DFT results

Within r2SCAN+U, the (100) surface of Sr2CoGe2O7 [P-421m] (ending in O over Sr) is found to have a local magnetic moment of the topmost Co atoms of 2.41 Bohr magnetons.
the Pd-Pt-Cu compound PdPt$_3$Cu$_2$ [Fddd, orthorhombic] was studied in DFT (r2SCAN), where its ρ × λ (worst axis) equals 18.8 ×10⁻¹⁶ Ω m².
Rb$_4$AuO$_4$ (rubidium gold oxide) [I4/m, tetragonal] was studied in DFT (r2SCAN), where its magnetic moment equals 0.1 μB/atom.
a potassium peroxide (110) (Cmce)/strontium oxide (100) (Fm-3m) junction was studied in r2SCAN+rVV10 with HSE06 band edges, where its valence band offset ΔE$_v$ (positive if lower in SrO) equals 0.384 eV and its conduction band offset ΔE$_c$ (positive if lower in SrO) equals -0.153 eV.
Ga$_{15}$AlSn$_7$SiO$_{40}$ [Pm, monoclinic] was studied in r2SCANh, where its volumetric mass density equals 5.78 g/cc.
Within DFT (r2SCAN), La$_2$ZrO$_5$ (lanthanum zirconium oxide) [Pnma, orthorhombic] is found to have a magnetic moment of 0.0 μB/atom.
SrRh3P3 [C2/m] was studied in DFT (r2SCAN), where its ε′(633 nm) equals 0.19 and its ε″(633 nm) equals 17.
Within DFT (r2SCAN), Bi$_2$LaGaO$_6$ (bismuth lanthanum gallium oxide) [R3, rhombohedral] (keeping the Bi$_2$LaAlO$_6$ lattice) is found to have an optical absorption threshold at 10 per micron of 3.490 eV, a reflectance R at λ = 589 nm of 18.66 %, a n(589 nm) of 2.521, an extinction coefficient at 589 nm of 0.000, a n(193 nm) of 2.213 and an extinction coefficient at 193 nm of 1.538.
Bi$_2$ZnO$_6$ (bismuth zinc oxide) [P-31m, trigonal] was studied in hybrid DFT (HSE06), where its theoretical bandgap energy equals 1.2 eV. When Bi2ZnO6 (P42/mnm) is measured, the band gap is 1.8 eV (approximate, n-type conductor).
CaRhGeN [P4/nmm] was studied in DFT (r2SCAN), where its volume equals 17 Å³ per atom.
Al2TaC3 [P-3m1] was studied in DFT-PBEsol, where its lowest zone-center optical phonon frequency (negative if imaginary) equals 71.22 cm⁻¹.
Within r2SCAN with HSE06 band edges, the Cr$_3$Ge/6H-SiC(000-1) interface (remark: this method failed its lab check) is found to have an n-type barrier height of 1.60 eV and a p-type barrier height of 1.30 eV.
Within r2SCAN+rVV10, the cobalt(110) (Fm-3m)/NiSi$_3$P$_4$(100) (I-42m) interface (remark: this method failed a lab check: work of separation) is found to have a work of separation per unit area of 2.99 J m-2.
BiSb3Se4Te2 [Cm] was studied in r2SCAN+D3(BJ), where its mean interlayer distance equals 9.895 Å.
Within hybrid DFT (HSE06), a pair made of a substitutional S impurity and a substitutional S impurity in Si is found to have a complex binding energy (S$_{\mathrm{Si}}^{+1}$ + S$_{\mathrm{Si}}^{+1}$ -> (S$_{\mathrm{Si}}$–S$_{\mathrm{Si}}$)$^{+2}$, isolated defects minus complex) of 2.35 eV, a complex binding energy (S$_{\mathrm{Si}}^{0}$ + S$_{\mathrm{Si}}^{+1}$ -> (S$_{\mathrm{Si}}$–S$_{\mathrm{Si}}$)$^{+1}$, isolated defects minus complex) of 2.48 eV and a complex binding energy (S$_{\mathrm{Si}}^{0}$ + S$_{\mathrm{Si}}^{0}$ -> (S$_{\mathrm{Si}}$–S$_{\mathrm{Si}}$)$^{0}$, isolated defects minus complex) of 2.36 eV.
the Ba-Pt compound Ba$_4$Pt$_3$ [I-43d, cubic] was studied in DFT (r2SCAN), where its free-carrier plasma energy without interband screening equals 2.08 eV, its ħω of the lowest plasmon equals 7.19 eV, its absorptance averaged over the solar spectrum in the opaque limit equals 59 %, its daylight transmission at 10 nm thickness equals 49 % and its mean ε2 over 800–2500 nm (interband only, no Drude term) equals 16.